compound	space group	case	functional	result
PbCdBr2I2	C2/m	+2.25% shear strain between [010] and [001]	LDA	frequency of the lowest Γ-point optical mode (negative values denote imaginary frequencies) 32.44 cm-1
thorium brannerite (O<sub>6</sub>ThTi<sub>2</sub>)	-	-	r²SCAN	elastic constant C<sub>46</sub> 19.9 GPa